Simulation summary

[PET-OMAD-S (machine-learned potential)] ScNbO4 (space group I41/amd): lowest optical phonon frequency at Γ (imaginary shown as negative) = -95.49 cm⁻¹
[PET-OMAD-S (machine-learned potential)] ZnSc3S (space group Pm-3m): lowest optical phonon frequency at Γ (imaginary shown as negative) = 57.81 cm⁻¹
[SevenNet-l3i5 (machine-learned potential)] La2AgZn3 (space group Cm): lowest optical phonon frequency at Γ (imaginary shown as negative) = 35.07 cm⁻¹
[PET-MAD-S 1.6 (machine-learned potential)] bismuth oxytelluride (space group I4/mmm): lowest optical phonon frequency at Γ (imaginary shown as negative) = 33.16 cm⁻¹
[DFT-HSE06] double perovskite strontium aluminum tantalate: lowest optical phonon frequency at Γ (imaginary shown as negative) = 44.20 cm⁻¹
[DFT-PBEsol] Al3GaN4 (space group P-43m), at a pressure of 10 GPa: lowest optical phonon frequency at Γ (imaginary shown as negative) = 243.3 cm⁻¹, directionally averaged lattice thermal conductivity κL at 300 K = 147.5 W/m-K, lattice thermal conductivity (κxx + κyy + κzz)/3 at 300 K with one isotope per element = 156.1 W/m-K
[PET-OMAD-S+D3(BJ) (machine-learned potential)] TiHf2S5Se (space group Cm): lowest optical phonon frequency at Γ (imaginary shown as negative) = 57.49 cm⁻¹
[r2SCAN+D3(BJ)] C28H24N2O4S4 (space group P-1), at 1 GPa: lowest optical phonon frequency at Γ (imaginary shown as negative) = 50.92 cm⁻¹
[PET-MAD-S 1.6 (machine-learned potential)] Mg3Au2 (space group R-3m), at the lattice parameters of Au2Ag3: lowest optical phonon frequency at Γ (imaginary shown as negative) = 33.57 cm⁻¹
[DFT-r2SCAN] MoV7 (space group I4/mmm): lowest optical phonon frequency at Γ (imaginary shown as negative) = 146.8 cm⁻¹
[SevenNet-0 (machine-learned potential)] PdSrPO6 (space group P312): lowest optical phonon frequency at Γ (imaginary shown as negative) = 115.3 cm⁻¹
[DFT-r2SCAN] B5AlN4As2 (space group P3m1): lowest optical phonon frequency at Γ (imaginary shown as negative) = 74.75 cm⁻¹
[PET-OMat-S (machine-learned potential)] LuYO3 (space group R32): lowest optical phonon frequency at Γ (imaginary shown as negative) = 124.0 cm⁻¹, directionally averaged lattice thermal conductivity κL at 300 K = 8.627 W/m-K, κL (⊥ c, 300 K) = 8.707 W/m-K, κL,c(300 K) = 8.468 W/m-K, lattice thermal conductivity (κxx + κyy + κzz)/3 at 300 K with one isotope per element = 8.629 W/m-K
[MACE-MPA-0 (machine-learned potential)] V2Ir3Ga (space group P4/mmm): lowest optical phonon frequency at Γ (imaginary shown as negative) = 46.49 cm⁻¹
[DFT-r2SCAN] MoLi3O3F3 (space group R3), (0001) biaxial strain, ε = -2%: lowest optical phonon frequency at Γ (imaginary shown as negative) = 168.8 cm⁻¹, mean electronic dielectric constant ε∞ = 2.892, zero-frequency electronic refractive index (directional average) = 1.701, refractive index difference ne − no = -0.139
[PET-MAD-S 1.6 (machine-learned potential)] ZnGeAsSb (space group Cc): lowest optical phonon frequency at Γ (imaginary shown as negative) = 67.45 cm⁻¹
[EAM (force field)] Ti2MoCu (space group Fm-3m): lowest optical phonon frequency at Γ (imaginary shown as negative) = 193.3 cm⁻¹
[DFT-PBEsol] SnHgCu2STe2Se (space group Cm): lowest optical phonon frequency at Γ (imaginary shown as negative) = 33.89 cm⁻¹
[DFT (LDA)] CsYCdI6 (space group P312): lowest optical phonon frequency at Γ (imaginary shown as negative) = 17.39 cm⁻¹
[DFT-PBEsol] Co2PtNiAlSi (space group I212121), -1.5% biaxial strain in the (100) plane: lowest optical phonon frequency at Γ (imaginary shown as negative) = 85.99 cm⁻¹
[DFT-r2SCAN] BaPb2O3 (space group Immm): lowest optical phonon frequency at Γ (imaginary shown as negative) = -237.5 cm⁻¹
[DFT-r2SCAN] 2-manganese tetraphosphide (space group P-1), (010) biaxial strain, ε = -2%: lowest optical phonon frequency at Γ (imaginary shown as negative) = 172.4 cm⁻¹
[DFT-PBEsol] GaAl2Ag3Sc3Li3 (space group Imm2), under biaxial strain of +1% in the (001) plane, other dimensions fixed: lowest optical phonon frequency at Γ (imaginary shown as negative) = 68.37 cm⁻¹
[DFT-PBEsol] AlTlZnSeTe3 (space group P1): lowest optical phonon frequency at Γ (imaginary shown as negative) = 47.49 cm⁻¹